First-principles data

crystal & symmetry & method & remark & result \\
\hline
triclinic GaMnBi$_2$O$_6$ & #1 & DFT-HSE06 & - & computed minimum vertical gap between the valence and conduction bands 2.73 eV; computed fundamental gap including spin–orbit effects 2.47 eV \\
L21 FeRu$_2$Si & - & DFT-r2SCAN & - & compression modulus 270 GPa \\
MnCo2Tl3 & P4/mmm & MS-B86bl & doubtful: it includes the strain energy of another functional's geometry & formation energy from the elements 0.5 eV atom⁻¹ \\
Y3AlSe2 & Immm & DFT-HSE06 & - & computed E$_{gap}$ 0.0 eV \\